[r2SCAN] LaPt₃B (P4mm): modulus of elasticity in shear = 63 GPa, Young's modulus E = 170 GPa
[r2SCAN] BaCa₂LaRh (P4/mmm): modulus of elasticity in shear = 14.8 GPa, Young's modulus E = 37.4 GPa, Poisson's ratio = 0.27, ρ_calc = 4.02 g cm⁻³, bulk modulus B = 24.7 GPa, universal anisotropy index (5G_V/GR + KV/KR − 6) = 0.60
[r2SCAN+U] InCrSbO₆ (P4₂nm): modulus of elasticity in shear = 83.4 GPa, Young's modulus E = 221 GPa, Poisson's ratio = 0.33, ρ_calc = 6.30 g cm⁻³, bulk modulus B = 211 GPa, universal anisotropy index (5G_V/GR + KV/KR − 6) = 1.8
[r2SCAN] YAl2N3 (Cmc21): modulus of elasticity in shear = 82 GPa, Young's modulus E = 214 GPa
[r2SCAN] BaNi2Si2 (Cmcm): modulus of elasticity in shear = 41 GPa, Young's modulus E = 102 GPa
[r2SCAN] Sc3Ni2Cu (P4/mmm): modulus of elasticity in shear = 44.4 GPa, Young's modulus E = 117 GPa, Poisson's ratio = 0.32, ρ_calc = 5.45 g cm⁻³, bulk modulus B = 109 GPa, universal anisotropy index (5G_V/GR + KV/KR − 6) = 0.08
[r2SCAN] Mg₃Zn₂Ga₃ (Pmmm): modulus of elasticity in shear = 23 GPa, Young's modulus E = 60 GPa
[r2SCAN] Y₂Co₂Sn (Cmmm): modulus of elasticity in shear = 41.5 GPa, Young's modulus E = 106 GPa, Poisson's ratio = 0.28, ρ_calc = 6.58 g cm⁻³, bulk modulus B = 81.1 GPa, universal anisotropy index (5G_V/GR + KV/KR − 6) = 0.37
[r2SCAN+rVV10] CoMnSe₂ (P4̄m2): modulus of elasticity in shear = 14.8 GPa, Young's modulus E = 36.8 GPa, Poisson's ratio = 0.24, ρ_calc = 5.15 g cm⁻³, bulk modulus B = 21.3 GPa, universal anisotropy index (5G_V/GR + KV/KR − 6) = 1.2
[r2SCAN] Mg₃IrIn₃ (P6₃/mmc): modulus of elasticity in shear = 24.6 GPa, Young's modulus E = 64.1 GPa, Poisson's ratio = 0.30, ρ_calc = 6.99 g cm⁻³, bulk modulus B = 50.9 GPa, universal anisotropy index (5G_V/GR + KV/KR − 6) = 0.37
[r2SCAN] ordered ScGa₀.₂Al₀.₈ (P4/mmm): modulus of elasticity in shear = 44.1 GPa, Young's modulus E = 112 GPa, Poisson's ratio = 0.27, ρ_calc = 3.51 g cm⁻³, bulk modulus B = 81.5 GPa, universal anisotropy index (5G_V/GR + KV/KR − 6) = 6.6
[r2SCAN] Mn₂Co₃Si (P6₃/mmc): modulus of elasticity in shear = 84 GPa, Young's modulus E = 216 GPa